monoclinic CeCs2I4Br2 in C2/m; r2SCAN+rVV10 (remark: has imaginary modes); most imaginary phonon frequency: -15 cm-1; highest phonon frequency: 223 cm-1; highest longitudinal phonon frequency at gamma: 223 cm-1
tetragonal IrZr2 in I4/mcm; r²SCAN (remark: has imaginary modes); most imaginary phonon frequency: -52 cm-1; highest phonon frequency: 239 cm-1
tetragonal CaSiAs2 in I-42d; r²SCAN (remark: has imaginary modes); most imaginary phonon frequency: -52 cm-1; highest phonon frequency: 441 cm-1; highest longitudinal phonon frequency at gamma: 438 cm-1
tetragonal strontium titanium oxide; r²SCAN (remark: has imaginary modes); most imaginary phonon frequency: -87 cm-1; highest phonon frequency: 835 cm-1
trigonal MoW2Te6 in P3m1; r2SCAN+rVV10 (remark: has imaginary modes); most imaginary phonon frequency: -8 cm-1; highest phonon frequency: 293 cm-1
monoclinic BiGa2O6As in C2/c; r²SCAN (remark: has imaginary modes); most imaginary phonon frequency: -57 cm-1; highest phonon frequency: 834 cm-1; highest longitudinal phonon frequency at gamma: 831 cm-1
monoclinic MnCsHP3O10 in C2; r2SCAN+U (remark: has imaginary modes); most imaginary phonon frequency: -448 cm-1; highest phonon frequency: 1355 cm-1; highest longitudinal phonon frequency at gamma: 1353 cm-1
ilmenite silver metaantimonate in R-3; r²SCAN (remark: has imaginary modes); most imaginary phonon frequency: -18 cm-1; highest phonon frequency: 657 cm-1; highest longitudinal phonon frequency at gamma: 652 cm-1
orthorhombic SnAgTeS4 in Imma; r²SCAN (remark: has imaginary modes); most imaginary phonon frequency: -158 cm-1; highest phonon frequency: 300 cm-1
tetragonal YBa2O3Br in P4/nmm; r²SCAN (remark: has imaginary modes); most imaginary phonon frequency: -81 cm-1; highest phonon frequency: 649 cm-1; highest longitudinal phonon frequency at gamma: 638 cm-1
orthorhombic TaSr2N3 in Cmc2_1; r²SCAN (remark: has imaginary modes); most imaginary phonon frequency: -15 cm-1; highest phonon frequency: 888 cm-1; highest longitudinal phonon frequency at gamma: 887 cm-1